First-principles data

Q: What does r2SCAN+rVV10 give for YbPo [Fm-3m, #225]?
A: The solar absorptance of an opaque sample is 74 %, the T_lum (film thickness 10 nm) is 73 % and the avg. Im ε_inter for λ from 800 to 2500 nm is 6.2.

Q: What does r²SCAN give for CaY2GaN [P4/mmm]?
A: The solar absorptance of an opaque sample is 56 %, the T_lum (film thickness 10 nm) is 26 %, the width of the energy range where the principal components of Re ε differ in sign is 0.00 eV and the avg. Im ε_inter for λ from 800 to 2500 nm is 14.

Q: What does r²SCAN give for YSc2SnB [P4/mmm, #123]?
A: The solar absorptance of an opaque sample is 52 %, the T_lum (film thickness 10 nm) is 25 %, the width of the energy range where the principal components of Re ε differ in sign is 0.00 eV and the avg. Im ε_inter for λ from 800 to 2500 nm is 17.